YSc₂S (R3m) | DFT (r2SCAN) | formation energy relative to the convex hull: 103 meV per atom | crystal binding energy relative to isolated atoms: 4.81 eV per atom | electronic DOS g(E_F): 0.43 per eV per atom | γ_bare: 4.00 mJ/(mol K²) | mass density: 3.68 g cm⁻³
SrCaRuO₄ (I4mm) | DFT (r2SCAN) | formation energy relative to the convex hull: 61 meV per atom | crystal binding energy relative to isolated atoms: 5.41 eV per atom | electronic DOS g(E_F): 0.24 per eV per atom | γ_bare: 3.92 mJ/(mol K²) | mass density: 5.28 g cm⁻³